r²SCAN+rVV10 gives SnCdSc in No. 139 a heat of formation of -0.48 eV per atom.
PBEsol gives CoCu4Al2 in R-3m a density of states within about 0.2 eV of the Fermi energy of 0.481 states/eV per atom, a spin polarization P close to the Fermi level of -11.53 % and a maximum atom-resolved spin moment of 0.637 μ_B.